First-principles data

formula; symmetry; functional; result
Sr2NbPbO6; P4/mmm; PBE; "unit-cell volume (10 atoms) 151.8 Å³; volume per atom 15.18 Å³"
Cu2 Ge1 O3; No. 9; optB88-vdW; unit cell volume (24 atoms) 306.3 Å³